{"formula": "GeC3Cl", "sg": "P-3m1, trigonal", "xc": "DFT-r2SCAN", "cell volume V [Å³]": 184.0, "number of atoms in the cell": 10}
{"formula": "ZrSe2", "sg": "P-3m1", "xc": "vdW-DF2", "volume of the conventional unit cell (Z = 1) [Å³]": 86.49}
{"formula": "CaPdSi3", "sg": "I4mm, tetragonal", "xc": "DFT-r2SCAN", "conventional cell volume (10 atoms) [Å³]": 176.0}
{"formula": "Ta3Ag2", "sg": "I4/mmm, tetragonal", "xc": "DFT-PBEsol", "unit cell volume (10 atoms) [Å³]": 171.7, "volume per atom [Å³]": 17.17}